First-principles data

| crystal | space group | functional | calculated density [g/cm³] | mean nearest-neighbour distance [Å] | a [Å] | c-axis lattice parameter [Å] | average distance from the K site to its 6 nearest neighbors [Å] |
|---|---|---|---|---|---|---|---|
| PdKCsSi₂ | P6̄m2 | DFT (PBEsol) | 2.804 | 2.687 | 5.853 | 6.680 | 3.541 |